First-principles data

crystal  symmetry  system  method  result
TiTaMoCo  Imm2  -  PBEsol  density 10.83 g/cm3; average nearest-neighbour interatomic distance 2.655 Å; cell parameter a 3.179 Å; unit-cell edge length b 4.276 Å; c-axis length 8.656 Å; Ta–neighbour distance averaged over the 14 closest atoms 2.853 Å
Heusler AgAuZn<sub>2</sub>  -  -  r²SCAN  shear modulus of elasticity 27 GPa; modulus of elasticity 74 GPa
CdZn3Te4  P-43m  Te 3d5/2 core level  HSE06  binding energy relative to the valence band maximum 569.05 eV
strontiofluorite (SrF<sub>2</sub>)  -  -  r²SCAN  root-mean-square displacement of Sr along one axis at 0 K 0.039 Å; root-mean-square displacement of F along one axis at 0 K 0.063 Å
monoclinic Cs<sub>6</sub>AgBr<sub>5</sub>  C2/m, monoclinic  -  r2SCAN+rVV10  cell volume per atom 48 Å3/atom
La2MgGeO6  R-3  Ca on La's site  r2SCAN with HSE06 band edges  PL FWHM (300 K, electron capture, initial charge 0) 0.70 eV
monoclinic Nb<sub>2</sub>(PO<sub>4</sub>)<sub>3</sub>  C2/c, monoclinic  -  HSE06  max. abs. magnetic moment per Nb atom (within atomic spheres) 0.25 Bohr magnetons
tetragonal RbMg<sub>4</sub>Sb<sub>3</sub>  P4/mmm, tetragonal  under an applied pressure of 8 GPa  HSE06  min. optical phonon freq. at Γ (imag. as negative) 71.78 cm⁻¹